First-principles data

compound  symmetry  functional  result
Sc5Rh4Sn  P4/mmm, tetragonal  PBEsol  cell volume (10 atoms) 173.9 Å³
Ba2Sb2Te5  P212121, orthorhombic  HSEsol  cell volume (36 atoms) 1273 Å³; volume per atom 35.35 Å³
Ti2CSi  Pmmn, orthorhombic  r2SCAN  cell volume (8 atoms) 105.8 Å³; volume per atom 13.23 Å³
Sr4Y3Sc5O16  Pm, monoclinic  PBEsol  cell volume 364.9 Å³; number of formula units Z 1; volume per atom 13.03 Å³
VPdTe2S2  P2/m  PBEsol  cell volume 125.2 Å³; number of atoms in the cell 6
bct Si  I4/mmm, tetragonal  WC  cell volume 172.2 Å³; number of atoms in the cell 8
CsGeSb  P3m1, trigonal  PBEsol  cell volume 104.6 Å³; number of formula units Z 1
Ta2WCo2B4  C2/m, monoclinic  PBE  cell volume 368.6 Å³; number of atoms in the cell 36; volume per atom 10.24 Å³